Simulation summary

Formula & Space group & System & observed & Method & Result \\
\hline
SrLa4Ti4O15 & P321 & - & - & r2SCAN & volume 12.2 A^3/atom \\
rock-salt LaTe & Fm-3m & at 3 GPa & - & PBEsol & conduction-electron mean free path at 300 K 6.730 nm \\
trigonal Mg$_2$ZrC$_2$ & P-3m1 & - & - & HSE06 & calculated E$_g$^dir 1.38 eV \\
BiBr3 & P63/mmc & - & - & HSE06 & calculated bandgap 3.56 eV \\
rhombohedral Mn$_2$V$_3$O$_8$ & R-3 & - & - & r²SCAN+U & ρ 4.35 g/cc \\
Ge2PoO6 & P-31m & - & - & HSE06 & volume 11.2 A^3/atom \\
zinc telluride (ZnTe) & - & P = 1 GPa & ZnTe (F-43m) at ambient pressure: electron mass = 0.12 m_e (weighted average over directions) & PBE+U & conduction-band effective mass 0.10 m_0 \\
tetragonal Cs$_6$V$_2$Cl$_7$F$_5$ & P4/mmm & - & - & r²SCAN+U & ρ 3.86 g/cc; energy relative to competing phases 34 meV per atom \\
orthorhombic WNi$_2$Ir & Pmn2$_1$ & - & - & r2SCAN & volume 12.6 A^3/atom \\
Ca2NH & Fd-3m & - & - & r2SCAN & ρ 2.48 g/cc; energy relative to competing phases -44 meV per atom; crystal binding energy relative to isolated atoms 3.77 eV/atom \\
tetragonal Ba$_2$ScO$_3$F & I4mm & - & - & HSE06 & calculated bandgap 5.04 eV \\
Ba2HgGe2 & Cmmm & - & - & r2SCAN & volume 32.5 A^3/atom \\